DFT results

Task: estimate the DFT-r2SCAN result for full-Heusler Ru<sub>2</sub>TaGa.
Answer: 450 nm reflectance 50 %, 550 nm reflectance 52 %, 633 nm reflectance 51 % and 650 nm reflectance 51 %

Task: estimate the DFT-r2SCAN result for NbAl (Cmmm).
Answer: 450 nm reflectance 45 %, 550 nm reflectance 52 %, 633 nm reflectance 57 % and 650 nm reflectance 57 %

Task: estimate the DFT-r2SCAN result for tetragonal ytterbium dicarbide.
Answer: 450 nm reflectance 14 %, 550 nm reflectance 29 %, 633 nm reflectance 40 % and 650 nm reflectance 42 %

Task: estimate the DFT-r2SCAN result for NbNi<sub>4</sub>Cu (F-43m).
Answer: 450 nm reflectance 58 %, 550 nm reflectance 55 %, 633 nm reflectance 63 % and 650 nm reflectance 64 %

Q: What does DFT-r2SCAN give for AuGa<sub>8</sub> (I4/mmm)?
A: The 450 nm reflectance is 90 %, the 550 nm reflectance is 90 %, the 633 nm reflectance is 89 % and the 650 nm reflectance is 89 %.

Task: estimate the DFT-r2SCAN result for SrSnS<sub>2</sub>F (P4/nmm).
Answer: 450 nm reflectance 22 %, 550 nm reflectance 17 %, 633 nm reflectance 24 % and 650 nm reflectance 24 %

Task: estimate the r2SCAN+rVV10 result for AuSb<sub>2</sub>As<sub>2</sub> (C2/m).
Answer: 450 nm reflectance 77 %, 550 nm reflectance 76 %, 633 nm reflectance 78 % and 650 nm reflectance 77 %

Q: What does DFT-r2SCAN give for V3Fe2Pt3 (Immm)?
A: The 450 nm reflectance is 60 %, the 550 nm reflectance is 56 %, the 633 nm reflectance is 56 % and the 650 nm reflectance is 55 %.

Q: What does DFT-r2SCAN give for Ba<sub>2</sub>CuAu<sub>3</sub>Sn<sub>4</sub> (P-4m2)?
A: The 450 nm reflectance is 46 %, the 550 nm reflectance is 48 %, the 633 nm reflectance is 50 % and the 650 nm reflectance is 52 %.

Q: What does DFT-r2SCAN give for Pd<sub>8</sub>Al<sub>2</sub>Ge (C2/m)?
A: The 450 nm reflectance is 50 %, the 550 nm reflectance is 55 %, the 633 nm reflectance is 58 % and the 650 nm reflectance is 58 %.

Q: What does DFT-r2SCAN give for VFeAu (I4mm)?
A: The 450 nm reflectance is 51 %, the 550 nm reflectance is 59 %, the 633 nm reflectance is 57 % and the 650 nm reflectance is 56 %.

Task: estimate the DFT-r2SCAN result for Y2Cu2Ga3 (C2/m).
Answer: 450 nm reflectance 48 %, 550 nm reflectance 52 %, 633 nm reflectance 55 % and 650 nm reflectance 56 %